DFT results

Sr2TiRuO6 (space group Fm-3m, #225) was studied in WC, where its DOS near EF (about ±0.4 eV) equals 0.264 states/eV per atom, its spin polarisation near the Fermi level equals -53.88 % and its maximum local spin moment equals 1.047 Bohr magnetons.